Calculated properties

Compound & Symmetry & Theory & Result \\
\hline
TaIr3 & I4/mmm & HSEsol & cell volume 231.1 Å³; number of atoms in the cell 16; volume per atom 14.45 Å³ \\
La4SiTe3 & Cmmm & DFT-r2SCAN & cell volume 537.4 Å³; number of formula units Z 2 \\
Sn2GeSiO8 & I-4 & DFT-PBE & cell volume 250.6 Å³; number of atoms in the cell 24 \\
Mn7Rh3 & Cmmm & DFT-r2SCAN & cell volume (20 atoms) 279.6 Å³; volume per atom 13.98 Å³ \\